DFT results

Q: What does r²SCAN give for Zn3(BO3)(PO4) [Cm]?
A: The vibrational contribution to the free energy at 50 K is 87 meV atom⁻¹, the vibrational contribution to the free energy at 100 K is 86 meV atom⁻¹, the vibrational contribution to the free energy at 200 K is 77 meV atom⁻¹, the vibrational contribution to the free energy at 298 K is 62 meV atom⁻¹, the vibrational contribution to the free energy at 600 K is -17 meV atom⁻¹ and the vibrational contribution to the free energy at 1000 K is -173 meV atom⁻¹.